According to r2SCAN+U, KFe3O6 [P6322] has a volume of the unit cell (Z = 2) of 290.6 Å³ and a volume per atom of 14.53 Å³.
According to PBEsol0, PbZnSe2 [I-42d] has a volume of the unit cell (Z = 4) of 411.7 Å³.
According to GFN1-xTB (tight binding), Pb6ZnSe7 [R-3m] has a conventional cell volume (hexagonal axes) of 1070 Å³ and a number of formula units Z of 3.
At the HSE06 level, BaAs3 [C2/m] shows a cell volume V (Z = 4) of 445.3 Å³.
According to PBEsol, Zr3TiSe8 [Amm2] (remark: doubtful: it relaxed to a cell whose proportions differ from the given one's by over 8%) has a cell volume of 619.2 Å³, a number of formula units Z of 2 and a volume per atom of 25.80 Å³.
At the r²SCAN level, RbKCdO2 [I4mm] shows a cell volume V (10 atoms) of 228.7 Å³.
At the r²SCAN level, ordered PtIn0.75Ga0.25 [Fmmm] shows a volume of the conventional unit cell of 545.0 Å³, a number of atoms in the cell of 32 and a volume per atom of 17.03 Å³.
According to PBEsol, TaNi7 [Fm-3m] has a cell volume (Z = 4) of 358.8 Å³.
According to PBEsol, CaGaF5 [Immm] has a cell volume of 204.0 Å³ and a number of formula units Z of 2.
At the SevenNet-0 (machine-learned potential) level, Ga2O3 [Pbcn] shows a cell volume of 196.0 Å³ and a number of formula units Z of 4.
According to PBEsol, ordered Hf0.5Ti0.5Pd2 [Pmma] has a cell volume of 375.6 Å³ and a number of atoms in the cell of 24.
At the r²SCAN level, Hf8Zr8C12F9 [P-3m1] shows a unit cell volume of 476.9 Å³ and a number of atoms in the cell of 37.
At the PBEsol level, W3TeO12 [Pmm2] shows a conventional cell volume (16 atoms) of 219.7 Å³.
According to r²SCAN, V3Co3Ni17P6 [R3m] has a volume of the conventional unit cell (hexagonal axes, 87 atoms) of 972.7 Å³.
At the PET-MAD-S 1.6 (machine-learned potential) level, Li2Ag2SeTe [P4mm] shows a unit cell volume (6 atoms) of 123.5 Å³.
At the PBEsol level, AgCd2AlS4 [I-42m] shows a unit-cell volume of 362.2 Å³ and a number of atoms in the cell of 16.
According to PBE, OsAl2 [P6422] has a unit cell volume of 127.3 Å³ and a number of formula units Z of 3.
At the vdW-DF2 level, CdHgTe2 [R3m] shows a unit cell volume (hexagonal axes) of 965.8 Å³, a number of formula units Z of 6 and a volume per atom of 40.24 Å³.
According to SevenNet-0+D3(BJ) (machine-learned potential), SeIBr [P1] (remark: doubtful: it relaxed to a cell whose proportions differ from the given one's by over 8%) has a cell volume V of 204.2 Å³ and a number of atoms in the cell of 6.
According to PBEsol, Zr5N6 [R-3m] has a unit cell volume (hexagonal axes) of 428.3 Å³, a number of atoms in the cell of 33 and a volume per atom of 12.98 Å³.
At the PET-OMAD-S (machine-learned potential) level, B3 AlP shows a conventional cell volume (8 atoms) of 163.7 Å³.
At the PBEsol level, Ba3In2Ge4 [C2/m] shows a cell volume of 505.7 Å³, a number of formula units Z of 2 and a volume per atom of 28.09 Å³.
According to HSE06+D3, TiW2O7 [C2/c] has a unit cell volume of 440.8 Å³, a number of formula units Z of 4 and a volume per atom of 11.02 Å³.
At the r²SCAN level, Cu2Cr3SbS8 [R-3m] shows a unit-cell volume (hexagonal axes, 42 atoms) of 755.2 Å³ and a volume per atom of 17.98 Å³.
At the BLYP level, B5PBi2Sb2 [Imm2] shows a volume of the unit cell (Z = 2) of 384.0 Å³.
According to r2SCAN+rVV10, Y4O3(O2)3 [P2/m] has a cell volume V of 333.1 Å³, a number of atoms in the cell of 26 and a volume per atom of 12.81 Å³.
At the r²SCAN level, Cs3TbF6 [Fm-3m] shows a cell volume V of 988.0 Å³ and a number of formula units Z of 4.
According to PET-OMat-S (machine-learned potential), TiIrAl2 [Cmmm] has a unit-cell volume of 121.0 Å³ and a number of atoms in the cell of 8.
At the HSEsol level, PtI2 [Cmce] shows a volume of the unit cell (84 atoms) of 2922 Å³ and a volume per atom of 34.78 Å³.
According to r²SCAN, Ta4ReWMnCu [Pmm2] has a unit-cell volume of 374.3 Å³ and a number of formula units Z of 3.
At the PBE level, Sn4PbGe3 [Pm] shows a cell volume of 264.0 Å³ and a number of atoms in the cell of 8.
At the r²SCAN level, CdAg2I4 [I-42m] shows a unit cell volume of 538.3 Å³ and a number of formula units Z of 2.